DFT results

KBe2P2 [I4/mmm], element: K | PBEsol, harmonic | DFT-PBEsol per-axis ⟨u²⟩^(1/2) of K at T = 298 K: 0.131 angstrom